Simulation summary

With r2SCAN, from the optical spectrum, we obtain for orthorhombic Mg3Ag2Sn3 in Imm2, orthorhombic a conduction-electron plasma energy of 5.75 eV.
Experimentally, TiC (Fm-3m) has a resistivity of 60 μΩ cm (NaCl type). Calculations on B1 TiC with DFT-r2SCAN yield a room-temperature resistivity of 11.7 μΩ-cm.
Calculations on tetragonal Ba3Ca3AlBiO2 in P-4m2, tetragonal with DFT-PBE yield a lowest zone-centre optic mode frequency (negative when imaginary) of -109.6 cm⁻¹.
With DFT-r2SCAN, we obtain for rhombohedral KBi(CO3)2 in R-3, rhombohedral a D_calc of 4.14 g/cm3, an energy relative to competing phases of 5 meV/atom and a cohesive energy E_c of 5.13 eV/atom.
With DFT-PBEsol, we obtain for orthorhombic LiAlF4 in Cmmm, orthorhombic a lowest zone-centre optic mode frequency (negative when imaginary) of 80.89 cm⁻¹, a mean electronic dielectric constant ε_∞ of 2.035 and a static refractive index n(0) averaged over directions of 1.427.
Calculations on trigonal ScAl2N3 in P3m1, trigonal (+3% uniaxial strain parallel to [0001]) with MACE-MPA-0 (machine-learned potential) yield an E_strained − E_unstrained of 8.073 meV/atom and a uniaxial normal stress (compression negative) of 7.284 GPa.
Calculations on rhombohedral Ca6WMoO12 in R-3, rhombohedral with DFT-r2SCAN yield an average volume per atom of 13.8 Å^3/atom.
Calculations on tetragonal KYCu2O4 in P4/mmm, tetragonal with DFT-r2SCAN yield a highest magnetic moment on any atom of 0.47 μB, a J_s of 0.00 T and an E(lowest non-FM order) − E(FM) of -40 meV per magnetic atom.
Calculations on hexagonal HCaOCl in P6_3mc, hexagonal with DFT-PBEsol (remark: doubtful: it includes the strain energy of another functional's geometry) yield an enthalpy of formation of -2.20 eV/atom.
With DFT-r2SCAN, we obtain for cubic Li3Sb an electron band mass of 0.37 m0.
Measurements on TiB2 (P6/mmm) find a bulk modulus of 237 GPa. With PET-OMAD-S (machine-learned potential), we obtain for hexagonal TiB2 a K_0 of 242 GPa.
Calculations on fluorite-type PtSn2 (-1.5% uniaxial strain parallel to [111]) with DFT-PBEsol yield a ρλ figure of merit for basal-plane transport of 13.52 10⁻¹⁶ Ω m², a ρλ along the c-axis of 14.45 10⁻¹⁶ Ω m², an E_strained − E_unstrained of 1.450 meV/atom and a uniaxial normal stress (compression negative) of -1.356 GPa.